Q: What does HSE give for orthorhombic C2H3Cl3GaN (Pnma)?
A: The calculated direct band gap is 6.52 eV and the calculated band-gap energy (incl. SOC) is 6.51 eV.

Task: estimate the HSE result for orthorhombic C4H7AsO2S2 (Fdd2).
Answer: calculated direct band gap 4.39 eV and calculated band-gap energy (incl. SOC) 4.35 eV

Q: What does HSE give for rhombohedral MnSc3Se6 (R-3)?
A: The calculated direct band gap is 0.53 eV.

Task: estimate the HSE result for K4Al2Nb11O20F (I4/mmm).
Answer: calculated direct band gap 1.20 eV and calculated band-gap energy (incl. SOC) 1.13 eV

Q: What does r2SCAN+rVV10 give for triclinic Br5InPu (P-1)?
A: The calculated direct band gap is 0.09 eV and the calculated band-gap energy (incl. SOC) is 0.00 eV.

Q: What does HSE give for monoclinic BiCd2K3O6 (C2/m)?
A: The calculated direct band gap is 2.68 eV, the calculated band-gap energy (incl. SOC) is 2.57 eV and the calculated direct band gap with SOC is 2.70 eV.

Q: What does HSE give for rhombohedral FeI12Tb7 (R-3) (remark: 4f levels left out)?
A: The calculated direct band gap is 0.58 eV.

Task: estimate the r2SCAN+U result for orthorhombic CoO5Sr2Tl (Cmc21).
Answer: calculated direct band gap 1.88 eV and calculated band-gap energy (incl. SOC) 1.72 eV